DFT results

Formula & Symmetry & Case & Method & Remark & Result \\
\hline
Ca3Pd4 & R-3, #148 & - & DFT-r2SCAN & - & reflectance (450 nm) 37 %; reflectance (550 nm) 43 %; reflectance (633 nm) 53 %; reflectance (650 nm) 56 % \\
O6RhSr2Ta & I4/m, #87 & vacant O site (VO), site 8h at 0.22 0.29 0, in the growth that favours it most & r²SCAN with HSE06 band edges & further charges may be stable & formation energy with Fermi level at valence band top (charge +2) 0.45 eV; formation energy with Fermi level at valence band top (charge +1) 1.14 eV; formation energy with Fermi level at valence band top (charge 0) 2.52 eV \\
ordered Ta0.25Nb0.75Mn & P4/mmm, #123 & - & DFT-r2SCAN & - & mean Bader basin volume (Ta) 14.6 Å³; mean Bader basin volume (Nb) 14.2 Å³; mean Bader basin volume (Mn) 14.1 Å³ \\
CuHf3Zn2 & P4/mmm, #123 & - & DFT-r2SCAN & - & permittivity at 633 nm (ε1) 3.6; permittivity at 633 nm (ε2) 24 \\
Al4SnY & F-43m, #216 & - & DFT-r2SCAN & - & states at the Fermi level per eV per atom of its element (Y 4d) 1.21; states at the Fermi level per eV per atom of its element (Al 3p) 0.32; states at the Fermi level per eV per atom of its element (Sn 5s) 0.073; states at the Fermi level per eV per atom of its element (Sn 5p) 0.36 \\
Cu3Hf & Pm-3m, #221 & - & rVV10 & without LO-TO splitting & highest zone-center phonon frequency 174 cm-1 \\
Ac2MgMnS5 & Cmc21 & - & DFT-r2SCAN & - & hole mass (along b) 5.3 m_e; hole mass (along c) 5.8 m_e; hole mass (along a) 7.6 m_e \\
NiAuCu2Sn8 & I4/mmm & - & DFT-PBEsol & - & density of states within about 0.4 eV of the Fermi level 0.438 states/eV per atom \\
rutile iron dioxide & - & double counting: following, bands: pbesol, kelvin: 600, wavelength: 633 & PBEsol+DMFT at 600 K with no U on the anions & - & gap of the paramagnet in DMFT's optics 0.5 eV; reflectance at 633 nm by DMFT 31 %; absorption coefficient at 633 nm by DMFT 26.8 per μm; photon energy at which an insulator's absorption reaches 5 per μm by DMFT 0.6 eV; solar absorptance of a 200 nm film by DMFT 95 % \\
Au7Rb3 & Cmmm, #65 & - & DFT-r2SCAN & - & reflectance (450 nm) 46 %; reflectance (550 nm) 36 %; reflectance (633 nm) 33 %; reflectance (650 nm) 33 % \\
AsCu4Se4Si & I-4, #82 & - & DFT-PBEsol & - & formation energy -0.12 eV/atom \\
YAg(CO3)2 & C2/c & - & DFT-r2SCAN & - & volume 12.3 Å³/atom \\
Al2Os3Si3 & P-1, #2 & - & DFT-r2SCAN & - & energy above hull 0.0 meV/atom; cohesive energy 6.23 eV/atom; density 10.38 g/cm³; formation energy with spin-orbit coupling -0.513 eV/atom \\
AgBr5KY & C2/c, #15 & - & r²SCAN+rVV10 shifted to the HSE06 gap & - & refractive index at 589 nm (at 35° from a) 1.85; refractive index at 589 nm (at 53° from c) 1.89; refractive index at 589 nm (along b) 1.89 \\
GeSeS & P21/c & Se on Ge's site & r²SCAN+rVV10 with HSE06 band edges & further charges may be stable & transition level above valence band (+2/0) 0.70 eV; transition level below conduction band (+2/0) 1.91 eV \\
GaNO2Zn2 & Cmc2_1, #36 & - & DFT-r2SCAN & - & theoretical band gap 1.41 eV \\